DFT results

According to r²SCAN+rVV10 shifted to the HSE06 gap, Rb2PaBr4Cl2 [C2/m] has a photon energy hν at the 1 per micron onset of direct absorption of 4.54 eV, a computed blueshift of the absorption onset from the bandgap of 1.22 eV, a photon energy hν at the 10 per micron onset of direct absorption of 6.29 eV, an α_direct at λ = 589 nm of 0.00 per μm and a limiting efficiency of a 0.5-micrometre-thick solar cell based on the direct absorption spectrum of 0.1 %.
At the r²SCAN shifted to the HSE06 gap level, Yb2O2(CN2) [P-3m1] shows a photon energy hν at the 1 per micron onset of direct absorption of 4.10 eV, a computed blueshift of the absorption onset from the bandgap of 0.09 eV, a photon energy hν at the 10 per micron onset of direct absorption of 4.45 eV, an α_direct at λ = 589 nm of 0.00 per μm and a limiting efficiency of a 0.5-micrometre-thick solar cell based on the direct absorption spectrum of 0.0 %.
At the r²SCAN+rVV10 shifted to the HSE06 gap level, C20H25NO5 [P1] shows a photon energy hν at the 1 per micron onset of direct absorption of 4.87 eV, a computed blueshift of the absorption onset from the bandgap of 0.03 eV, a photon energy hν at the 10 per micron onset of direct absorption of 4.88 eV, an α_direct at λ = 589 nm of 0.00 per μm and a limiting efficiency of a 0.5-micrometre-thick solar cell based on the direct absorption spectrum of 0.0 %.
At the r²SCAN shifted to the HSE06 gap level, Sc2UO6 [P42/mnm] shows a photon energy hν at the 1 per micron onset of direct absorption of 3.87 eV, a computed blueshift of the absorption onset from the bandgap of 0.12 eV, a photon energy hν at the 10 per micron onset of direct absorption of 4.86 eV, an α_direct at λ = 589 nm of 0.00 per μm and a limiting efficiency of a 0.5-micrometre-thick solar cell based on the direct absorption spectrum of 0.1 %.
At the r²SCAN shifted to the HSE06 gap with spin–orbit coupling level, Sr2ZnUO6 [P21/c] shows a photon energy hν at the 1 per micron onset of direct absorption of 3.95 eV, a computed blueshift of the absorption onset from the bandgap of 0.57 eV, a photon energy hν at the 10 per micron onset of direct absorption of 4.94 eV, an α_direct at λ = 589 nm of 0.00 per μm and a limiting efficiency of a 0.5-micrometre-thick solar cell based on the direct absorption spectrum of 0.7 %.
At the r²SCAN+U shifted to the HSE06 gap level, CeCm3(PO4)4 [Cm] shows a photon energy hν at the 1 per micron onset of direct absorption of 4.91 eV, a computed blueshift of the absorption onset from the bandgap of 0.41 eV, a photon energy hν at the 10 per micron onset of direct absorption of 7.44 eV, an α_direct at λ = 589 nm of 0.00 per μm and a limiting efficiency of a 0.5-micrometre-thick solar cell based on the direct absorption spectrum of 0.0 %.
According to r²SCAN+U shifted to the HSE06 gap, GaVO3 [Cmcm] has a photon energy hν at the 1 per micron onset of direct absorption of 3.84 eV, a computed blueshift of the absorption onset from the bandgap of 0.34 eV, a photon energy hν at the 10 per micron onset of direct absorption of 5.18 eV, an α_direct at λ = 589 nm of 0.00 per μm and a limiting efficiency of a 0.5-micrometre-thick solar cell based on the direct absorption spectrum of 0.2 %.
At the r²SCAN+rVV10 shifted to the HSE06 gap level, K2ZnBr4 [P2_1] shows a photon energy hν at the 1 per micron onset of direct absorption of 5.10 eV, a computed blueshift of the absorption onset from the bandgap of 0.07 eV, a photon energy hν at the 10 per micron onset of direct absorption of 5.79 eV, an α_direct at λ = 589 nm of 0.00 per μm and a limiting efficiency of a 0.5-micrometre-thick solar cell based on the direct absorption spectrum of 0.0 %.
According to r²SCAN+rVV10 shifted to the HSE06 gap, C12H30N4O4 [P-1] has a photon energy hν at the 1 per micron onset of direct absorption of 7.15 eV, a computed blueshift of the absorption onset from the bandgap of 0.07 eV, a photon energy hν at the 10 per micron onset of direct absorption of 7.18 eV, an α_direct at λ = 589 nm of 0.00 per μm and a limiting efficiency of a 0.5-micrometre-thick solar cell based on the direct absorption spectrum of 0.0 %.
According to r²SCAN shifted to the HSE06 gap, Rb3Nd2YO6 [C2/m] (remark: 4f levels left out) has a photon energy hν at the 1 per micron onset of direct absorption of 5.00 eV, a computed blueshift of the absorption onset from the bandgap of 0.09 eV, a photon energy hν at the 10 per micron onset of direct absorption of 5.38 eV, an α_direct at λ = 589 nm of 0.00 per μm and a limiting efficiency of a 0.5-micrometre-thick solar cell based on the direct absorption spectrum of 0.0 %.
According to r²SCAN+rVV10 shifted to the HSE06 gap, C8H16N2O8S2 [P-1] has a photon energy hν at the 1 per micron onset of direct absorption of 5.62 eV, a computed blueshift of the absorption onset from the bandgap of 0.90 eV, a photon energy hν at the 10 per micron onset of direct absorption of 6.60 eV, an α_direct at λ = 589 nm of 0.00 per μm and a limiting efficiency of a 0.5-micrometre-thick solar cell based on the direct absorption spectrum of 0.0 %.
At the r²SCAN shifted to the HSE06 gap level, Sr4Sn3O10 [I4/mmm] shows a photon energy hν at the 1 per micron onset of direct absorption of 4.32 eV, a computed blueshift of the absorption onset from the bandgap of 0.71 eV, a photon energy hν at the 10 per micron onset of direct absorption of 5.80 eV, an α_direct at λ = 589 nm of 0.00 per μm and a limiting efficiency of a 0.5-micrometre-thick solar cell based on the direct absorption spectrum of 0.0 %.
At the r²SCAN+U shifted to the HSE06 gap level, Ra4CeMn3O12 [R-3m] shows a photon energy hν at the 1 per micron onset of direct absorption of 3.84 eV, a computed blueshift of the absorption onset from the bandgap of 0.14 eV, a photon energy hν at the 10 per micron onset of direct absorption of 3.99 eV, an α_direct at λ = 589 nm of 0.00 per μm and a limiting efficiency of a 0.5-micrometre-thick solar cell based on the direct absorption spectrum of 0.2 %.
At the r²SCAN shifted to the HSE06 gap level, Na8GeSi6O18 [R-3m] shows a photon energy hν at the 1 per micron onset of direct absorption of 6.57 eV, a computed blueshift of the absorption onset from the bandgap of 0.39 eV, a photon energy hν at the 10 per micron onset of direct absorption of 7.62 eV, an α_direct at λ = 589 nm of 0.00 per μm and a limiting efficiency of a 0.5-micrometre-thick solar cell based on the direct absorption spectrum of 0.0 %.
According to r²SCAN+rVV10 shifted to the HSE06 gap, Cs2AuPS4 [Pbcm] has a photon energy hν at the 1 per micron onset of direct absorption of 3.26 eV, a computed blueshift of the absorption onset from the bandgap of 0.23 eV, a photon energy hν at the 10 per micron onset of direct absorption of 3.49 eV, an α_direct at λ = 589 nm of 0.00 per μm and a limiting efficiency of a 0.5-micrometre-thick solar cell based on the direct absorption spectrum of 2.4 %.
According to r²SCAN shifted to the HSE06 gap, AcAlPuO6 [P312] has a photon energy hν at the 1 per micron onset of direct absorption of 2.83 eV, a computed blueshift of the absorption onset from the bandgap of 0.17 eV, a photon energy hν at the 10 per micron onset of direct absorption of 3.48 eV, an α_direct at λ = 589 nm of 0.00 per μm and a limiting efficiency of a 0.5-micrometre-thick solar cell based on the direct absorption spectrum of 5.1 %.